First-principles data

| Crystal | Symmetry | Method | Computed E<sub>g</sub> [eV] |
|---|---|---|---|
| LuZn<sub>3</sub>As<sub>3</sub> | P6<sub>3</sub>/mmc | HSE | 0.77 |